Computed values

With an independent-particle absorption spectrum (r2SCAN, shifted to HSE06's gap), we obtain for Cu4Mg2HfTiO8 in C2 (gap: HSE06, wavelength: 589, thickness: 500) a theoretical optical absorption edge minus bandgap of 0.08 eV, a n(589 nm) of 2.41 and a birefringence value (Δn) at λ = 589 nm of 0.149.
With an independent-particle absorption spectrum (r2SCAN, shifted to HSE06's gap), we obtain for Al8SiO14 in Pmc21 a theoretical optical absorption edge minus bandgap of 1.33 eV, a birefringence value (Δn) at λ = 589 nm of 0.005 and a n(589 nm) of 1.61.